Simulation summary

Q: What does r2SCAN give for rhombohedral LaNiSi₂ in R3̄m?
A: The volume of the unit cell (hexagonal axes) is 218.7 Å³, the number of formula units Z is 3 and the volume per atom is 18.23 Å³.

Task: estimate the r2SCAN result for tetragonal Sc₂AuSi₂ in P4/mbm.
Answer: volume of the unit cell (10 atoms) 174.3 Å³

Q: What does MACE-MPA-0 (machine-learned potential) give for tetragonal TaNbCo₆ in P4/mmm?
A: The volume of the unit cell is 97.42 Å³, the number of formula units Z is 1 and the volume per atom is 12.18 Å³.

Q: What does HSE06 give for YTiO in P4/nmm?
A: The volume of the unit cell (Z = 2) is 91.90 Å³ and the volume per atom is 15.32 Å³.

Q: What does r2SCAN give for monoclinic Cs₂InCr₂HfSe₈ in C2/m?
A: The volume of the unit cell is 862.4 Å³, the number of formula units Z is 2 and the volume per atom is 30.80 Å³.

Q: What does TM give for hexagonal Mo₂GeN in P6₃/mmc?
A: The volume of the unit cell (8 atoms) is 101.5 Å³.

Q: What does r2SCAN give for tetragonal Na₂SnF₆ in P4₂/mnm?
A: The volume of the unit cell is 256.1 Å³, the number of formula units Z is 2 and the volume per atom is 14.23 Å³.

Task: estimate the PBE result for tetragonal TaMo₂ in I4/mmm.
Answer: volume of the unit cell (Z = 2) 98.95 Å³

Q: What does PBEsol give for CdPb in P-6m2?
A: The volume of the unit cell is 52.20 Å³ and the number of atoms in the cell is 2.

Q: What does r2SCAN+D3(BJ)-ATM give for ScNbO4 in C2/m?
A: The volume of the unit cell (24 atoms) is 327.3 Å³.

Task: estimate the r2SCAN+U result for orthorhombic FrCuVF₆ in Imma.
Answer: volume of the unit cell 569.2 Å³ and number of atoms in the cell 36

Q: What does MACE-MPA-0 (machine-learned potential) give for TaHf2NbSi4 in Pmmm?
A: The volume of the unit cell is 133.5 Å³ and the number of formula units Z is 1.

Task: estimate the PBEsol result for orthorhombic WTiV₂C₄ in Pmm2.
Answer: volume of the unit cell (8 atoms) 77.70 Å³

Task: estimate the MACE-MPA-0 (machine-learned potential) result for monoclinic HAlSeO₅ in C2/c.
Answer: volume of the unit cell (Z = 4) 360.6 Å³ and volume per atom 11.27 Å³

Task: estimate the r2SCAN result for tetragonal RbMnSb in P4/nmm.
Answer: volume of the unit cell (Z = 2) 192.5 Å³

Task: estimate the r2SCAN+U result for CoPuF6 in R-3.
Answer: volume of the unit cell (hexagonal axes) 366.7 Å³ and number of atoms in the cell 24